{"compound": "La2MoO5", "space_group": "P4/m", "method": "r2SCAN", "unit cell volume (Z = 8) [Å³]": 973.4}
{"compound": "LaHgAl3", "space_group": "I4mm", "method": "r2SCAN", "unit cell volume (Z = 2) [Å³]": 218.1}
{"compound": "Zr3Rh2PdIn2Al", "space_group": "Amm2", "method": "r2SCAN", "unit cell volume (18 atoms) [Å³]": 333.0}
{"compound": "MgHg3S2Se2", "space_group": "R3m", "method": "PBEsol", "unit cell volume (hexagonal axes, 24 atoms) [Å³]": 504.2}
{"compound": "Ge5SiN8", "space_group": "I-4", "method": "PET-OMat-S (machine-learned potential)", "unit cell volume [Å³]": 316.8, "number of formula units Z": 2, "volume per atom [Å³]": 11.31}
{"compound": "LiYCu4", "space_group": "F-43m", "method": "MACE-MPA-0 (machine-learned potential)", "unit cell volume [Å³]": 374.3, "number of atoms in the cell": 24}
{"compound": "Nb2Co7", "space_group": "Fmmm", "method": "r2SCAN", "unit cell volume (36 atoms) [Å³]": 439.9}
{"compound": "Y2Pt2Pb", "space_group": "P4/mbm", "method": "r2SCAN", "unit cell volume [Å³]": 224.8, "number of atoms in the cell": 10}
{"compound": "NbNiSi", "space_group": "Imma", "method": "SevenNet-l3i5 (machine-learned potential)", "unit cell volume (12 atoms) [Å³]": 160.2}
{"compound": "CaPtAl", "space_group": "P4/nmm", "method": "PBEsol", "unit cell volume [Å³]": 123.6, "number of atoms in the cell": 6, "volume per atom [Å³]": 20.59}
{"compound": "ScZn2Ga2", "space_group": "I4/mmm", "method": "PBEsol", "unit cell volume (Z = 2) [Å³]": 165.0}
{"compound": "Bi2GeTe4", "space_group": "R-3m", "method": "r2SCAN+D4", "unit cell volume (hexagonal axes) [Å³]": 688.6, "number of atoms in the cell": 21, "volume per atom [Å³]": 32.79}